DFT results

We ran r2SCAN with HSE06 band edges on Li at the Zn position (Li_Zn) in PtZnSr3O6 [R-3c, No. 167] (remark: further charges may be stable) and found that its unpaired electrons (charge 0) is 1 and its unpaired electrons (charge -1) is 0.00.
We ran r2SCAN with HSE06 band edges on Ni on Y's site in LaY7O12 [C2/c] (site 8f at 0.22 0.25 0.72) (remark: further charges may be stable) and found that its unpaired electrons (charge -3) is 0.00.
We ran r2SCAN with HSE06 band edges on Nb on Mo's site in MoO3 [Pna21] and found that its unpaired electrons (charge +1) is 0.00 and its unpaired electrons (charge -1) is 0.00.
We ran r2SCAN with HSE06 band edges on an Ag-site vacancy (v_Ag) in VZnAgO4 [I-4, No. 82] (remark: further charges may be stable) and found that its unpaired electrons (charge 0) is 1 and its unpaired electrons (charge -1) is 0.00.
We ran r2SCAN with HSE06 band edges on Mg at the Y position (Mg_Y) in Al3YN4 [Cm, No. 8] (remark: Its formation energy is below zero at every Fermi level, so either the crystal takes up this defect in bulk, or a competing phase that would limit it isn't listed) and found that its unpaired electrons (charge +1) is 0.00, its unpaired electrons (charge 0) is 1 and its unpaired electrons (charge -1) is 0.00.
When interstitial H in CuBO2 [I-42d] is calculated with r2SCAN with HSE06 band edges, the unpaired electrons (charge +1) is 0.00, the unpaired electrons (charge 0) is 1 and the unpaired electrons (charge -1) is 0.00.
We ran r2SCAN with HSE06 band edges on interstitial Se in wurtzite BeSe [P63mc] (remark: further charges may be stable) and found that its unpaired electrons (charge +2) is 0.00, its unpaired electrons (charge +1) is 1, its unpaired electrons (charge 0) is 0.00 and its unpaired electrons (charge -2) is 0.00.
When a Mg-site vacancy (V_Mg) in Sn2MgO5 [Cmcm, No. 63] is calculated with r2SCAN with HSE06 band edges, the unpaired electrons (charge +3) is 1, the unpaired electrons (charge +2) is 0.00, the unpaired electrons (charge +1) is 1, the unpaired electrons (charge 0) is 0.00, the unpaired electrons (charge -1) is 1 and the unpaired electrons (charge -2) is 0.00.
When Be on B's site in Ca3SbBO3 [P63/mmc] is calculated with r2SCAN with HSE06 band edges (remark: further charges may be stable), the unpaired electrons (charge 0) is 1 and the unpaired electrons (charge -1) is 0.00.
When Ta on Mo's site in BaMo4O8(PO4)2 [I-42m] is calculated with r2SCAN with HSE06 band edges, the unpaired electrons (charge +1) is 0.00, the unpaired electrons (charge 0) is 1 and the unpaired electrons (charge -1) is 0.00.
When K on Ba's site in Ba2Cu2Cd2S5 [C2/m] is calculated with r2SCAN with HSE06 band edges (remark: further charges may be stable), the unpaired electrons (charge 0) is 1 and the unpaired electrons (charge -1) is 0.00.
We ran r2SCAN with HSE06 band edges on Eu at the La position (Eu_La) in lanthanum niobate [I4_1/a, No. 88] (remark: further charges may be stable) and found that its unpaired electrons (charge 0) is 6 and its unpaired electrons (charge -1) is 7.
When Zr at the Mg position (Zr_Mg) in ordered Mg0.125Zn0.875Se [F-43m, No. 216] is calculated with r2SCAN with HSE06 band edges (remark: further charges may be stable), the unpaired electrons (charge +2) is 0.00, the unpaired electrons (charge +1) is 1 and the unpaired electrons (charge 0) is 2.
We ran r2SCAN with HSE06 band edges on a Cu-on-Nb antisite defect (Cu_Nb) in sulvanite copper niobium sulfide [P-43m, No. 215] and found that its unpaired electrons (charge +1) is 1, its unpaired electrons (charge 0) is 2, its unpaired electrons (charge -1) is 3 and its unpaired electrons (charge -2) is 2.
When a Hf-site vacancy (V_Hf) in Hf3CeO8 [P1, No. 1] (site 1a at 0.48 0.51 0.95) is calculated with r2SCAN with HSE06 band edges, the unpaired electrons (charge -4) is 0.00.